Th6Cd7 (Pbam) by r²SCAN → mean Bader charge (Th) 0.69 e, mean Bader charge (Cd) -0.59 e
Sc2CoSn2 (Ibam) by r²SCAN → electrons per atom (filled shells, Sc 3d) 1.8, band centre from the Fermi level (filled shells, Sc 3d) -1.71 eV, electrons per atom (filled shells, Co 3d) 7.9, band centre from the Fermi level (filled shells, Co 3d) -1.96 eV, electrons per atom (filled shells, Sn 5s) 1.5, band centre from the Fermi level (filled shells, Sn 5s) -7.60 eV